Calculated properties

| formula | space group | method | result |
|---|---|---|---|
| Ga2 Sr1 | No. 191 | MACE-MPA-0 (machine-learned potential) | unit cell volume (3 atoms) 78.27 Å³; volume per atom 26.09 Å³ |
| CsLiZnS2 | I-4m2 | DFT-HSE06 | unit cell volume (Z = 2) 234.0 Å³ |
| Cu1 Fe2 Na1 S1 Se3 | No. 8 | DFT-r2SCAN | unit cell volume 383.4 Å³; number of atoms in the cell 16 |
| Ge3 Hf5 | No. 193 | r2SCAN+rVV10 | unit cell volume 300.5 Å³; number of formula units Z 2 |
| C2H18CoN2O12S2 | No. 2 | r2SCAN+U+rVV10 | unit cell volume (37 atoms) 306.4 Å³ |
| cristobalite-type BAsO4 | I-4 | r2SCAN+rVV10 | unit cell volume (Z = 2) 133.9 Å³ |
| Er1 S2 | No. 14 | DFT-r2SCAN | unit cell volume 234.5 Å³; number of formula units Z 4 |
| Cu3 V1 | No. 59 | MACE-MPA-0 (machine-learned potential) | unit cell volume 100.8 Å³; number of formula units Z 2 |